We ran PBE0 on calcium fluoroberyllate (CaBeF$_4$) [I4$_1$/a] and found that its volume of the conventional unit cell is 263.4 Å³ and its number of atoms in the cell is 24.

When Ta$_4$Rh$_4$Ga$_2$BiSb [I$\bar{4}$] is calculated with PBEsol, the volume of the conventional unit cell (24 atoms) is 444.3 Å³.

When Cs$_{24}$Pr$_8$InSb$_{15}$O$_{48}$ [P3m1] is calculated with r²SCAN, the volume of the conventional unit cell (96 atoms) is 2258 Å³.

We ran AM05 on Mn3W3Si2 [R32] and found that its volume of the conventional unit cell (hexagonal axes) is 301.5 Å³ and its number of atoms in the cell is 24.

When ScGa$_2$AlN$_4$ [Cmmm] is calculated with PBEsol, the volume of the conventional unit cell (16 atoms) is 153.6 Å³.

We ran r²SCAN on Pd3Bi2Sb2 [C2/m] and found that its volume of the conventional unit cell (Z = 2) is 321.9 Å³.

When SnGeSi$_4$C$_4$ [Cm] is calculated with r²SCAN, the volume of the conventional unit cell is 261.3 Å³, the number of atoms in the cell is 20 and the volume per atom is 13.07 Å³.

When Ba3In2O6 [I4/mmm] is calculated with BEEF-vdW, the volume of the conventional unit cell (Z = 2) is 398.6 Å³ and the volume per atom is 18.12 Å³.

We ran PET-OMat-S (machine-learned potential) on Y$_2$CuO$_4$ [I4/mmm] and found that its volume of the conventional unit cell is 175.8 Å³ and its number of formula units Z is 2.

When ZnAlCrS$_4$ [P3m1] is calculated with r²SCAN, the volume of the conventional unit cell is 136.6 Å³ and the number of atoms in the cell is 7.

We ran PBEsol on M'-LuTaO4 [P2/c] and found that its volume of the conventional unit cell is 141.6 Å³ and its number of formula units Z is 2.

When K$_2$PtO$_4$ [I4/mmm] is calculated with r²SCAN, the volume of the conventional unit cell (14 atoms) is 269.1 Å³.